Computed values

Within r2SCAN, rhombohedral CrZrV2O6 (space group R3) is found to have a cell volume V (hexagonal axes, 30 atoms) of 322.5 Å³.
tetragonal CaLaRu4Ge4 (space group P4/mmm) was studied in PET-OMat-S (machine-learned potential), where its unit-cell volume equals 188.2 Å³ and its number of atoms in the cell equals 10.
Within r2SCAN, trigonal ScNi2In2 (space group P-3m1) is found to have a conventional cell volume (Z = 1) of 87.75 Å³.
Within r2SCAN, tetragonal CaGeTe2 (space group P4/mmm) is found to have a cell volume (Z = 1) of 119.6 Å³.
Within PBE, monoclinic AlB2N3 (space group Cm) is found to have a volume of the conventional unit cell (Z = 4) of 229.5 Å³.
rhombohedral CaHgO2 (space group R-3m) was studied in LDA, where its conventional cell volume (hexagonal axes, 12 atoms) equals 195.2 Å³.
Within HSE06, orthorhombic Li2HgSiO4 (space group Pmn2_1) is found to have a unit cell volume of 179.7 Å³ and a number of atoms in the cell of 16.
Within vdW-DF3-opt2, rhombohedral K3Ag3Bi2 (space group R-3m) is found to have a unit cell volume (hexagonal axes, 24 atoms) of 747.1 Å³.